## wurtzite-derived BeN2Si
TASK results
calculated E_g^dir − E_g (TASK): 0.16 eV

## CaLu2O4 in Pnma
TASK results
calculated E_g^dir − E_g (TASK): 0.00 eV